compound & space group & method & result \\
\hline
MgHgZn2Te4 & I-4 & DFT-PBEsol & volume of the unit cell 491.8 Å³; number of formula units Z 2; volume per atom 30.74 Å³ \\
Cl2 Fe3 O4 Sr2 & I4/mmm & DFT-r2SCAN & volume of the unit cell 371.1 Å³; number of atoms in the cell 22 \\